Q: What does LDA give for K2FCl (P4/mmm)?
A: The cell volume (Z = 1) is 94.31 Å³ and the volume per atom is 23.58 Å³.